Calculated properties

[r2SCAN meta-GGA] Sr2MgZrS5 (space group Cmc2_1, orthorhombic): largest shear thickness coupling k2 = 2.8 %, largest clamped film e31f = 0.30 C/m², largest harvesting figure = 0.58 GPa
[DD-RSH-CAM] Ga8SbAs7 (space group F-43m, cubic), Mg(Ga) center, Wyck. 16e, frac. coords [0.62, 0.62, 0.62]: transition level above valence band (0/-1) = 0.03 eV, transition level below conduction band (0/-1) = 0.99 eV
[r²SCAN+rVV10] SiSF2 (space group Pnna, orthorhombic): field gradient Vzz (F) = 11.0 ×10²¹ V/m², field gradient's asymmetry (F) = 0.10
[r2SCAN meta-GGA] La2CuAu3 (space group Pmm2) (remark: metallic, and in good metals electrons carry most of the heat): bulk over shear modulus = 5.00, longitudinal sound speed = 3.09 km/s, transverse sound speed = 1.23 km/s, mean sound speed = 1.39 km/s, Debye temperature = 144 K, minimum lattice thermal conductivity = 0.38 W/(m K)
[r2SCAN meta-GGA] Hf5MoZn4 (space group P4/mmm, tetragonal): mean interband ε2 from 800 to 2500 nm = 33
[RPBE] MgTi3Zn2Ga10 (space group P4/mmm, tetragonal), (1 0 1) face: adsorption energy of H by RPBE = -0.02 eV
[r2SCAN meta-GGA] Rh5AuZn6 (space group Immm): colour CIELAB (L*) = 79, colour CIELAB (a*) = -2, colour CIELAB (b*) = 2, colour CIELAB (C*) = 3
[HSE06 with spin–orbit coupling] γ-manganese tetraphosphide: undoped Seebeck coefficient (900 K) = 140 μV/K
[r2SCAN meta-GGA] CoAuSn4 (space group P4/mmm): density = 9.132 g/cm³, mean distance to the nearest neighbour = 2.733 Å, lattice constant a = 4.478 Å, lattice constant c = 6.625 Å, mean distance from the Au site to its 8 nearest neighbours = 2.869 Å
[optB88-vdW] Zn2MoO4(TeO3) (space group P21): formation energy = -1.72 eV/atom
[r2SCAN meta-GGA] Co5Zn2SiB2 (space group P4/mbm): formation energy = -0.20 eV/atom
[HSE06 hybrid DFT] wurtzite aluminium nitride, (Li(Al) + Li(Al)) complex (remark: the host may rearrange around Li_Al–Li_Al(0); Li_Al–Li_Al can rearrange into a lower defect): transition level above valence band (0/-1) = 1.66 eV, transition level below conduction band (0/-1) = 3.94 eV
[r2SCAN meta-GGA] silver orthoarsenate (space group C2/c, monoclinic): electrons per atom (filled shells, Ag 4d) = 9.8, band centre from the valence band top (filled shells, Ag 4d) = -2.56 eV, electrons per atom (filled shells, As 4s) = 0.5, band centre from the valence band top (filled shells, As 4s) = -9.82 eV, electrons per atom (filled shells, As 4p) = 1.2, band centre from the valence band top (filled shells, As 4p) = -6.22 eV
[r²SCAN+rVV10] In2GeSe (space group I-42d, tetragonal): electron density of states mass = 0.022 m_e, effective density of conduction states at 300 K = 8.2e+16 per cm³, distance to the next conduction band = 1.52 eV, hole mass = 0.61 m_e, hole density of states mass = 3.3 m_e, effective density of valence states at 300 K = 1.5e+20 per cm³
[r2SCAN meta-GGA] Ca2RhPtN (space group P4/mmm, tetragonal): mean Bader basin volume (Ca) = 12.7 Å³, mean Bader basin volume (Rh) = 21.3 Å³, mean Bader basin volume (Pt) = 32.8 Å³, mean Bader basin volume (N) = 12.1 Å³
[r2SCAN meta-GGA] Y2PdGa (space group Amm2): states at the Fermi level = 0.67 per eV per atom
[r²SCAN+rVV10] Ba6SrBi3F8 (space group P4mm, tetragonal): formation energy = -3.17 eV/atom
[r²SCAN with HSE06 band edges] Be2SnGeP4 (space group I-4, tetragonal), Al(Be) center, 2c position, (x, y, z) = (0, 0.5, 0.25), growth chemical potentials minimizing the defect's E_form (remark: further charges may be stable): formation energy with Fermi level in mid gap = 0.30 eV
[DFT (PBEsol)] Ru2NiPtSi2 (space group P4/mmm): bulk modulus = 246 GPa
[SevenNet-l3i5 (machine-learned potential)] Ta4Ni3 (space group P6/mmm, hexagonal): shear modulus (Hill average) = 64.40 GPa, Young's modulus (Hill average) = 176.5 GPa, elastic constant C11 = 325.5 GPa, elastic constant C12 = 167.5 GPa, elastic constant C13 = 170.4 GPa, elastic constant C33 = 384.5 GPa
[HSE06 hybrid DFT] Si3C4 (space group Pna2_1, orthorhombic): calculated least direct gap = 1.66 eV
[r²SCAN+U] SrV2(P2O7)2 (space group P-1, triclinic): log moment slope with log volume = 0.09, hydrostatic bulk modulus = 64.7 GPa
[r²SCAN+U] BaCo2(PO4)2·H2O (space group C2, monoclinic): gap slope with pressure = -8.0 meV/GPa, calculated gap slope with log volume = 0.57 eV, log moment slope with log volume = 0.01, hydrostatic bulk modulus = 71.1 GPa
[r²SCAN+rVV10] Zr-terminated orthorhombic perovskite-type SrZrO3(010) covered by Zr(0001) (remark: this method failed a lab check: a work of adhesion's change between two substrates): work of separation = 2.00 J/m², work of adhesion (at most twice the metal's surface energy) = 2.00 J/m², contact angle = 88.5 degrees
[r2SCAN meta-GGA] MnZnGa (space group Cmcm, orthorhombic): mean Bader charge (Mn) = 0.32 e, mean Bader charge (Zn) = -0.07 e, mean Bader charge (Ga) = -0.24 e
[r²SCANh] Zn15Ti16RuO48 (space group R3, rhombohedral): magnetic moment = 0.00 μB/atom
[r²SCAN+rVV10] PbSnTe2 (space group R3m, rhombohedral): rms displacement along one axis at 0 K (Pb) = 0.041 Å, rms displacement along one axis at 0 K (Sn) = 0.046 Å, rms displacement along one axis at 0 K (Te) = 0.043 Å
[r2SCAN meta-GGA] Ca3Y3AgS8 (space group R-3m) (remark: without LO-TO splitting): highest zone-center phonon = 302 cm-1
[PET-OMAD-S+D3(BJ) (machine-learned potential)] lutetium oxide bromide (space group R-3m, rhombohedral), two-dimensional crystal, 2-layer: cleavage energy = 0.42 J/m2
[r²SCAN+rVV10] Ga4Te3 (space group Pnnm): mean Bader basin volume (Ga) = 19.6 Å³, mean Bader basin volume (Te) = 35.5 Å³
[r2SCAN meta-GGA] Ba2SrSn2O7 (space group I4/mmm, tetragonal), under 10 GPa pressure: volume = 14.2 Å³/atom
[r2SCAN meta-GGA] YPd2Sn (space group Fm-3m): coherence length without defects in r2SCAN = 32 nm, spread of the superconducting gap over the Fermi surface in r2SCAN = 52 %